Crystal  Space group  Functional  Remark  Result
scandium disilicide  Cmcm, No. 63  r²SCAN+SOC  -  cell volume V (Z = 4) 201.9 Å³; volume per atom 16.82 Å³
SrY4Ag5  P4/mmm, No. 123  r2SCAN meta-GGA  -  cell volume V (Z = 1) 248.3 Å³
Rb2NaTa3O9  P-3m1  MACE-MPA-0 (machine-learned potential)  -  cell volume V 198.4 Å³; number of atoms in the cell 15; volume per atom 13.22 Å³
BaCaS2  R-3m, No. 166  DFT-LDA  -  cell volume V (hexagonal axes) 313.8 Å³; number of formula units Z 3
LiHfNO  P-6m2  DFT-LDA  -  cell volume V (Z = 1) 46.11 Å³
lanthanum fluoride selenide  R-3m, No. 166  DFT (PBEsol)  -  cell volume V (hexagonal axes) 439.4 Å³; number of formula units Z 6
WMo2N3  P-6m2  DFT (PBEsol)  -  cell volume V 117.9 Å³; number of formula units Z 2; volume per atom 9.822 Å³
ScCoFeGe2  F222, No. 22  HSE06 hybrid DFT  doubtful: a missing or small moment may come from starting with too little spin, or none  cell volume V (20 atoms) 291.3 Å³
beryllium sulphide  P42/mnm, No. 136  r2SCAN meta-GGA  -  cell volume V (Z = 4) 121.1 Å³
Fe4Co3  I4/mmm  SevenNet-0 (machine-learned potential)  -  cell volume V (Z = 2) 161.4 Å³
NaCaLaBr6  P3  PET-OMat-S (machine-learned potential)  -  cell volume V (Z = 1) 259.3 Å³
Cs3BiSe3  P213, No. 198  r²SCAN+rVV10  -  cell volume V 1170 Å³; number of formula units Z 4
CaRhSi3  I4mm, No. 107  DFT-LDA  -  cell volume V 166.2 Å³; number of formula units Z 2
ScSb5O12  R-3m, No. 166  MACE-MPA-0 (machine-learned potential)  -  cell volume V (hexagonal axes, 54 atoms) 743.5 Å³
NbAl2  I4/mmm, No. 139  DFT (PBEsol)  -  cell volume V 96.93 Å³; number of formula units Z 2
WMo3S2Se6  P-6m2  GFN1-xTB (tight binding)  doubtful: it relaxed to a cell whose proportions differ from the given one's by over 8%  cell volume V (12 atoms) 228.8 Å³